tetragonal Sn₃AgBa [I4mm] / r2SCAN meta-GGA / energy above hull: 0.0 meV/atom / cohesive energy: 3.38 eV/atom / states at Fermi level: 0.25 per eV per atom / unenhanced Sommerfeld coefficient: 2.90 mJ/(mol K²) / density: 6.88 g/cm³ / formation energy with spin-orbit coupling: -0.443 eV/atom